Simulation summary

Calculations on La2AuCu [No. 123] with HSE06 yield a lowest zone-centre optic mode frequency (negative when imaginary) of 62.47 cm⁻¹.